Au2BiTe (R-3m)
functional: r2SCAN+rVV10
plasma frequency: 7.45 eV
rms Fermi velocity: 10.4 ×10⁵ m/s
resistivity times mean free path: 9.82 ×10⁻¹⁶ Ω m²
lowest plasma frequency: 7.34 eV
highest plasma frequency: 7.50 eV
resistivity times mean free path along best axis: 9.75 ×10⁻¹⁶ Ω m²

Zr2Au (No. 12)
functional: r2SCAN meta-GGA
plasma frequency: 3.15 eV
rms Fermi velocity: 4.18 ×10⁵ m/s
resistivity times mean free path: 22.0 ×10⁻¹⁶ Ω m²
lowest plasma frequency: 2.89 eV
highest plasma frequency: 3.37 eV
resistivity times mean free path along best axis: 18.5 ×10⁻¹⁶ Ω m²

AuSc4SeS2 (No. 10)
functional: r2SCAN meta-GGA
plasma frequency: 3.25 eV
rms Fermi velocity: 3.68 ×10⁵ m/s
resistivity times mean free path: 18.2 ×10⁻¹⁶ Ω m²
lowest plasma frequency: 2.75 eV
highest plasma frequency: 3.60 eV
resistivity times mean free path along best axis: 15.1 ×10⁻¹⁶ Ω m²

Ag13Zn3 (No. 38)
functional: r2SCAN meta-GGA
plasma frequency: 7.71 eV
rms Fermi velocity: 12.0 ×10⁵ m/s
resistivity times mean free path: 10.4 ×10⁻¹⁶ Ω m²
lowest plasma frequency: 7.46 eV
highest plasma frequency: 8.15 eV
resistivity times mean free path along best axis: 9.61 ×10⁻¹⁶ Ω m²

Sr2Ru5B4 (Fmmm)
functional: r2SCAN meta-GGA
plasma frequency: 2.92 eV
rms Fermi velocity: 2.99 ×10⁵ m/s
resistivity times mean free path: 18.5 ×10⁻¹⁶ Ω m²
lowest plasma frequency: 1.48 eV
highest plasma frequency: 3.58 eV
resistivity times mean free path along best axis: 12.5 ×10⁻¹⁶ Ω m²

YInBi (No. 139)
functional: r2SCAN+rVV10
plasma frequency: 3.82 eV
rms Fermi velocity: 5.82 ×10⁵ m/s
resistivity times mean free path: 22.4 ×10⁻¹⁶ Ω m²
lowest plasma frequency: 3.77 eV
highest plasma frequency: 3.92 eV
resistivity times mean free path along best axis: 21.4 ×10⁻¹⁶ Ω m²

Ru2HfIn (No. 123)
functional: r2SCAN meta-GGA
plasma frequency: 4.62 eV
rms Fermi velocity: 5.26 ×10⁵ m/s
resistivity times mean free path: 12.6 ×10⁻¹⁶ Ω m²
lowest plasma frequency: 4.15 eV
highest plasma frequency: 5.43 eV
resistivity times mean free path along best axis: 9.86 ×10⁻¹⁶ Ω m²

La6N5 (No. 12)
functional: r2SCAN meta-GGA
plasma frequency: 3.18 eV
rms Fermi velocity: 5.05 ×10⁵ m/s
resistivity times mean free path: 25.5 ×10⁻¹⁶ Ω m²
lowest plasma frequency: 2.83 eV
highest plasma frequency: 3.39 eV
resistivity times mean free path along best axis: 21.9 ×10⁻¹⁶ Ω m²

Eu2PdAuIn4 (No. 38)
functional: r2SCAN meta-GGA
plasma frequency: 3.61 eV
rms Fermi velocity: 4.52 ×10⁵ m/s
resistivity times mean free path: 19.4 ×10⁻¹⁶ Ω m²
lowest plasma frequency: 3.39 eV
highest plasma frequency: 3.90 eV
resistivity times mean free path along best axis: 16.5 ×10⁻¹⁶ Ω m²

Y2TiAu3Al4 (P-4m2)
functional: r2SCAN meta-GGA
plasma frequency: 2.20 eV
rms Fermi velocity: 2.88 ×10⁵ m/s
resistivity times mean free path: 32.6 ×10⁻¹⁶ Ω m²
lowest plasma frequency: 1.27 eV
highest plasma frequency: 2.54 eV
resistivity times mean free path along best axis: 25.6 ×10⁻¹⁶ Ω m²

Ba2AuZrTe5 (No. 36)
functional: r2SCAN+rVV10
plasma frequency: 1.58 eV
rms Fermi velocity: 2.81 ×10⁵ m/s
resistivity times mean free path: 59.8 ×10⁻¹⁶ Ω m²
lowest plasma frequency: 0.87 eV
highest plasma frequency: 2.22 eV
resistivity times mean free path along best axis: 33.5 ×10⁻¹⁶ Ω m²

YPd5In2 (No. 139)
functional: r2SCAN meta-GGA
plasma frequency: 4.04 eV
rms Fermi velocity: 6.15 ×10⁵ m/s
resistivity times mean free path: 19.9 ×10⁻¹⁶ Ω m²
lowest plasma frequency: 3.56 eV
highest plasma frequency: 4.25 eV
resistivity times mean free path along best axis: 17.9 ×10⁻¹⁶ Ω m²

La2RhPtGe4 (No. 38)
functional: r2SCAN meta-GGA
plasma frequency: 4.34 eV
rms Fermi velocity: 5.82 ×10⁵ m/s
resistivity times mean free path: 16.3 ×10⁻¹⁶ Ω m²
lowest plasma frequency: 2.45 eV
highest plasma frequency: 5.08 eV
resistivity times mean free path along best axis: 12.1 ×10⁻¹⁶ Ω m²

Cu3GeS4 (Pmn21)
functional: r2SCAN meta-GGA
plasma frequency: 2.29 eV
rms Fermi velocity: 2.64 ×10⁵ m/s
resistivity times mean free path: 26.4 ×10⁻¹⁶ Ω m²
lowest plasma frequency: 2.04 eV
highest plasma frequency: 2.54 eV
resistivity times mean free path along best axis: 22.3 ×10⁻¹⁶ Ω m²

Ca3Pt4Si4 (No. 71)
functional: r2SCAN meta-GGA
plasma frequency: 4.48 eV
rms Fermi velocity: 5.63 ×10⁵ m/s
resistivity times mean free path: 14.8 ×10⁻¹⁶ Ω m²
lowest plasma frequency: 3.26 eV
highest plasma frequency: 5.62 eV
resistivity times mean free path along best axis: 9.87 ×10⁻¹⁶ Ω m²

Sc2Pd9Bi (No. 123)
functional: r2SCAN meta-GGA
plasma frequency: 2.78 eV
rms Fermi velocity: 5.15 ×10⁵ m/s
resistivity times mean free path: 36.0 ×10⁻¹⁶ Ω m²
lowest plasma frequency: 2.11 eV
highest plasma frequency: 3.05 eV
resistivity times mean free path along best axis: 31.2 ×10⁻¹⁶ Ω m²